First-principles data

BaSnS2 (Pm) was studied in PBEsol, where its formation enthalpy equals -1.36 eV per atom. Within r2SCAN, As2 Ca4 N1 (I4/mmm) is found to have an absorption cross section per particle volume (C_abs/V) for a small sphere immersed in water, 400 to 700 nm of 1.3 μm²/μm³ and an absorption cross section per particle volume (C_abs/V) for a small sphere immersed in water, 700 to 1350 nm of 21 μm²/μm³. Within r2SCAN, CaTiB4 (P6/mmm) is found to have a N(E) within ~0.2 eV of EF of 0.306 states/eV per atom, an isotropically averaged Drude plasma energy of 4.450 eV, a basal-plane Drude plasma energy ħω_p of 4.838 eV, a Drude plasma energy ħω_p along the c axis of 3.550 eV, a ρ0λ averaged over transport directions of 12.77 10⁻¹⁶ Ω m² and a ρλ figure of merit for basal-plane transport of 11.01 10⁻¹⁶ Ω m². Ag1 La2 S5 Y1 (Cmc2_1) was studied in r2SCAN, where its formation enthalpy equals -2.07 eV per atom. InRuI6 (C2) was studied in r2SCAN+rVV10, where its shortest Ru–I distance equals 2.69 Å and its shortest In–I distance equals 2.91 Å. Within r2SCAN+rVV10, Tl4GeCl6 (Cc) is found to have an E above hull of 55 meV atom⁻¹, a cohesive energy Ec of 3.05 eV per atom, a ρ of 5.60 g cm⁻³ and a formation energy E_f calculated with spin–orbit coupling (SOC) of -1.043 eV per atom. PuAgSn (P63/mmc) was studied in r2SCAN, where its average QTAIM atomic volume of Pu equals 22.6 Å³, its average QTAIM atomic volume of Ag equals 21.8 Å³ and its average QTAIM atomic volume of Sn equals 26.5 Å³. Ca2LaCu4Si4 (Immm) was studied in r2SCAN, where its elastic tensor component C11 equals 179 GPa, its elastic tensor component C12 equals 41.0 GPa, its elastic tensor component C13 equals 65.2 GPa, its elastic tensor component C22 equals 139 GPa, its elastic tensor component C23 equals 58.2 GPa and its elastic tensor component C33 equals 151 GPa. Within r2SCAN, In2 O6 Sn1 Zn1 (R3) is found to have a coefficient of thermal expansion (CTE) in the a direction at room temperature of 6.4 ppm/°C, a thermal expansion coefficient along the b axis at room temperature of 6.4 ppm/°C and a coefficient of thermal expansion (CTE) in the c direction at room temperature of 9.8 ppm/°C. Within r2SCAN, TiVWCo9 (R3m) is found to have a N(E) within ~0.4 eV of EF of 0.881 states/eV per atom. Within HSE06+D3, Al1 Cu1 Te2 (I-42d) is found to have a calculated band gap of 2.26 eV. As measured, Al1 Cu1 Te2 (I-42d) has a band gap of 2.06 eV (chalcopyrite, 300 K). Within r2SCAN, Cl3 F6 Na2 (C2/c) is found to have an atomic volume of 17.6 Å^3/atom. R-3m CuInO2(11-20) on Pnma GeSe(100) was studied in r2SCAN+rVV10, where its W_sep equals 0.81 J/m2, its minimum interfacial distance equals 2.04 Å and its interfacial dipole equals -0.44 eV. MoCo (P4/mmm) (+2% biaxial strain in the (001) plane, other dimensions held) was studied in PBEsol (remark: without LO-TO splitting), where its highest-frequency Γ mode without LO–TO splitting equals 214 cm^-1. As3 Cr3 Rb2 (Amm2) was studied in r2SCAN, where its μ0M equals 0.15 T and its spin polarization at EF equals -15 %. Sn–Ga–In–O glass (19.2 at.% Sn, 9 at.% Ga, 8 at.% In and 63.8 at.% O) was studied in r2SCAN+rVV10 (remark: a learned potential made the glass), where its high-frequency relative permittivity (ε∞) equals 4.18 and its static permittivity εs equals 14.5.